Computed values

triclinic Ga5Al3P5As3 (P1, #1), neutral gallium monovacancy (site 2 of 5), 32-atom simulation cell by DFT (r2SCAN) (remark: doubtful: the moment doesn't fit the electron count, so bands are partly filled on this k-mesh) → total magnetic moment per cell 0.774 μ_B, highest spin magnetic moment among all atomic sites 0.124 μ_B
trigonal CrAlF6 (P-31c, #163), indium substitutional on aluminum, substitution level 1/6 by DFT (r2SCAN) → total magnetic moment per cell 18 μ_B, highest spin magnetic moment among all atomic sites 2.531 μ_B
zinc-blende BAs, manganese substitutional on boron, substitution level 1/27 by DFT (LDA) (remark: doubtful: the moment doesn't fit the electron count, so bands are partly filled on this k-mesh) → total magnetic moment per cell 3.858 μ_B, highest spin magnetic moment among all atomic sites 3.290 μ_B
rhombohedral Sr4AuN2I (R-3m, #166), tellurium substitutional on iodine, substitution level 1/4 by DFT (r2SCAN) (remark: doubtful) → total magnetic moment per cell 0.947 μ_B, highest spin magnetic moment among all atomic sites 0.285 μ_B